{"formula": "G-phase Fe16Ta6Si7", "xc": "DFT (PBE)", "unit cell volume [Å³]": 1402, "number of atoms in the cell": 116}
{"formula": "Au2CeSi2", "sg": "I4/mmm", "xc": "DFT (PBEsol)", "unit cell volume (Z = 2) [Å³]": 184.2}
{"formula": "Mo6C5", "sg": "C2/m", "xc": "DFT (PBEsol)", "unit cell volume [Å³]": 242.9, "number of formula units Z": 2}
{"formula": "SrRuO3 (SRO)", "sg": "P4/mbm", "xc": "DFT (PBEsol)", "unit cell volume (10 atoms) [Å³]": 119.1}
{"formula": "Pt8Zr", "sg": "I4/mmm", "xc": "r2SCAN meta-GGA", "unit cell volume (Z = 2) [Å³]": 283.0, "volume per atom [Å³]": 15.72}
{"formula": "NiNa2P2", "sg": "Cmcm", "xc": "r2SCAN+rVV10", "unit cell volume (20 atoms) [Å³]": 378.0}
{"formula": "Ac4N2O2BrCl", "sg": "C222", "xc": "SevenNet-0 (machine-learned potential)", "unit cell volume [Å³]": 491.0, "number of atoms in the cell": 20}
{"formula": "Cs2K2GaI5", "sg": "C2", "xc": "r2SCAN meta-GGA", "unit cell volume [Å³]": 989.1, "number of atoms in the cell": 20}
{"formula": "NiSnOF5", "sg": "C2/m", "xc": "PBE+U", "unit cell volume (32 atoms) [Å³]": 419.8, "volume per atom [Å³]": 13.12}
{"formula": "rock-salt ThN", "sg": "Fm-3m", "xc": "PET-MAD (a learned potential that was trained on r2SCAN), at its own relaxed structure and not DFT's", "unit cell volume [Å³]": 134.6, "number of formula units Z": 4}
{"formula": "UCdK2S4", "sg": "P2/m", "xc": "r2SCAN+rVV10", "unit cell volume [Å³]": 201.7, "number of atoms in the cell": 8, "volume per atom [Å³]": 25.21}
{"formula": "CrSiTe3 (chromium silicon telluride)", "sg": "R-3", "xc": "r2SCAN meta-GGA", "unit cell volume (hexagonal axes) [Å³]": 883.2, "number of atoms in the cell": 30, "volume per atom [Å³]": 29.44}